First-principles data

crystal	space group	case	functional	remark	result	observed
Ba$_4$NdMn$_3$O$_{12}$	R-3m	-	DFT-HSE06	4f moments left out	sizes of the largest moments within atomic spheres (Mn) 2.58 μB	-
SiGe(110) [F-43m] grown on GaP(110) [F-43m]	-	-	r2SCAN+rVV10	not checked against measurements	valence offset (film less substrate) 0.83 eV	-
TaVWCrAgAl	P3m1	-	DFT-r2SCAN	-	energy of formation -0.11 eV per atom	-
La8P3OS4	R-3m	-	r2SCAN+rVV10	-	field gradient Vzz (P) -0.45 ×10²¹ V/m²; field gradient's asymmetry (P) 0.46; field gradient Vzz (O) 0.34 ×10²¹ V/m²; field gradient's asymmetry (O) 0.00; quadrupole coupling size (O) 0.208 MHz; highest NQR line (O) 0.062 MHz	-
amorphous Ge35Se36Te29	-	-	r2SCAN+rVV10	a learned potential made the glass	electronic dielectric constant 10.5; static dielectric constant 20.0	-
MoZn$_3$	Pmm2	-	HISS	-	calculated band gap 0.00 eV	-
lanthanum orthoantimonate(11-2) slab	P2$_1$/c	terminated by half a plane of O, with O, 2 O, half a plane of O and Sb$_2$O beneath, from the bulk band edges	DFT-HSE06	-	surface electron affinity 2.98 eV	-
chalcopyrite zinc silicon arsenide	I-42d	-	revPBE	-	electronic permittivity 13.1	electronic permittivity = 10.475 (along c)
Cu$_2$Fe$_3$Sn(PO$_4$)$_6$	P1	-	r2SCAN+U	-	net moment 0.06 μB per atom	-
MnNiCu$_2$	I-4m2	-	DFT-PBEsol	-	net moment 0.99 μB per atom	-
MgCoIr	Imma	-	DFT-r2SCAN	-	width of hyperbolic range 0.00 eV; mean interband ε2 from 800 to 2500 nm 35	-
ordered AgGa$_{0.5}$Al$_{0.5}$	Pmm2	-	DFT-r2SCAN	-	wavelength (dip in reflectance) 520 nm; reflectance (dip in reflectance) 71 %	-
KCmNb$_6$Cl$_{18}$	R3	-	r2SCAN+rVV10	-	energy of formation -1.83 eV per atom	-
Hf(0001) [P6$_3$/mmc] grown on Sc$_2$O$_2$S(0001) [P6$_3$/mmc]	-	-	r2SCAN+rVV10	this method failed a lab check: work of separation	work of separation 1.79 J/m²	-
Sb$_2$Se$_2$S	R-3m	-	HSE06+D3	-	energy of formation -0.26 eV per atom	-
BaMgAu	P4/nmm	-	DFT-r2SCAN	-	elastic constant (C11) 49.9 GPa; elastic constant (C12) 20.8 GPa; elastic constant (C13) 17.7 GPa; elastic constant (C33) 13.2 GPa; elastic constant (C44) 13.7 GPa; elastic constant (C66) 11.3 GPa	-